Q: What does r2SCAN give for trigonal TiOs3Be8 (P3m1)?
A: The cell volume is 116.5 Å³ and the number of atoms in the cell is 12.

Task: estimate the LAK result for tetragonal Ba2TaSnO6 (P4/mmm).
Answer: cell volume (Z = 1) 149.6 Å³

Q: What does CAM-B3LYP give for InGa3Sb4 (R3m)?
A: The cell volume (hexagonal axes) is 725.2 Å³, the number of atoms in the cell is 24 and the volume per atom is 30.22 Å³.

Q: What does r2SCAN+rVV10 give for C3S2Cl4 (P21/c)?
A: The cell volume (36 atoms) is 781.9 Å³ and the volume per atom is 21.72 Å³.

Q: What does r2SCAN+rVV10 give for orthorhombic NbVP (Pnma)?
A: The cell volume (12 atoms) is 166.3 Å³ and the volume per atom is 13.86 Å³.

Task: estimate the r2SCAN+rVV10 result for triclinic NaLiMnI3Br (P1).
Answer: cell volume 255.5 Å³, number of atoms in the cell 7 and volume per atom 36.50 Å³

Task: estimate the r2SCAN result for rhombohedral Rb4SeTe (R-3m).
Answer: cell volume (hexagonal axes) 859.8 Å³, number of formula units Z 3 and volume per atom 47.77 Å³

Task: estimate the r2SCAN result for trigonal La2Cu7Al12 (P-3).
Answer: cell volume (Z = 1) 348.8 Å³

Task: estimate the MACE-MPA-0 (machine-learned potential) result for orthorhombic MnCoPdNi (Pmm2).
Answer: cell volume (Z = 1) 51.64 Å³

Q: What does PBEsol give for monoclinic GaAlN2 (Cm)?
A: The cell volume is 261.9 Å³ and the number of formula units Z is 6.

Task: estimate the GAM result for tetragonal SrScSb (P4/nmm).
Answer: cell volume 188.3 Å³ and number of atoms in the cell 6

Q: What does r2SCAN+rVV10 give for NiAs-type TiAs (P63/mmc)?
A: The cell volume (Z = 2) is 69.88 Å³.

Task: estimate the r2SCAN result for orthorhombic hafnium disulfide (Pca2_1).
Answer: cell volume 237.4 Å³, number of atoms in the cell 12 and volume per atom 19.78 Å³

Q: What does MACE-MPA-0 (machine-learned potential) give for monoclinic In3GaP3As (Cm)?
A: The cell volume (16 atoms) is 413.8 Å³ and the volume per atom is 25.86 Å³.

Q: What does r2SCAN give for orthorhombic CsH2F3 (P2_12_12_1)?
A: The cell volume (Z = 8) is 760.3 Å³.

Q: What does LDA give for tetragonal RuNiGa2 (P4/mmm)?
A: The cell volume (4 atoms) is 49.48 Å³.

Q: What does r2SCAN give for Sc2Mo3O12 (Pbcn)?
A: The cell volume (Z = 4) is 1236 Å³ and the volume per atom is 18.17 Å³.

Task: estimate the rev-vdW-DF2 result for trigonal SrMgAu2Ga2 (P-3m1).
Answer: cell volume (6 atoms) 128.3 Å³

Task: estimate the r2SCAN+U result for triclinic WMoO2(OH)2 (P-1).
Answer: cell volume (16 atoms) 169.1 Å³ and volume per atom 10.57 Å³

Q: What does PET-OMat-S (machine-learned potential) give for InGaPAs (Pmm2)?
A: The cell volume is 100.3 Å³ and the number of formula units Z is 1.

Task: estimate the r2SCAN+rVV10 result for rhombohedral Ti2InS (R3m).
Answer: cell volume (hexagonal axes) 210.6 Å³ and number of formula units Z 3

Task: estimate the HISS result for trigonal La6Co2Pd (P-31m).
Answer: cell volume (Z = 1) 305.0 Å³

Q: What does r2SCAN+rVV10 give for orthorhombic SnFI (Pnma) (remark: doubtful: it relaxed to a cell whose proportions differ from the given one's by over 8%)?
A: The cell volume is 322.5 Å³, the number of atoms in the cell is 12 and the volume per atom is 26.88 Å³.

Q: What does r2SCAN give for monoclinic Pb3SSeTe (P2_1/m)?
A: The cell volume is 416.3 Å³ and the number of atoms in the cell is 12.